Computed values

* Cr2SiO5 in I41/amd: r2SCAN magnetic moment 0.00 μB per formula unit
* calcium iridium antimonide CaIrSb in P-62m, no. 189: r2SCAN total spin moment 0.00 μB/formula unit
* intermetallic Co2GaSn in P4/mmm, no. 123: PBE (remark: another spin order may be lower) magnetic moment 1.40 μB per formula unit
* ZnBeS2 in F-43m: r2SCAN magnetic moment 0.00 μB/formula unit
* intermetallic ScRhNi2 in P4/mmm, no. 123: r²SCAN+rVV10 total spin moment 1.11 μB per formula unit
* iron nickel arsenide FeNiAs2 in P2_1/m, no. 11: r2SCAN total spin moment 0.00 μB per formula unit
* intermetallic PtGaAl in P4/nmm, no. 129: r2SCAN magnetic moment 0.00 μB per formula unit
* Ta2CS2 in P-3c1, no. 165: r²SCAN+rVV10 net magnetic moment 0.00 μB/formula unit
* Si3S4 in I-4: r²SCAN+rVV10 net moment 0.00 μB/formula unit
* stannite-type Cu2ZnGeTe4: HSEsol magnetic moment 0.00 μB/formula unit
* intermetallic CoIr5Ni3 in P31m, no. 157: r2SCAN (remark: another spin order may be lower) total spin moment 4.66 μB/formula unit
* intermetallic U2Ru2Sn in P4/mbm, no. 127: r2SCAN magnetic moment 3.28 μB per formula unit